At the hybrid DFT (HSE06) level, Cd<sub>2</sub>HgSSe<sub>3</sub>Zn (Pmm2, orthorhombic) shows a volume of the unit cell of 212.6 Å³ and a number of formula units Z of 1.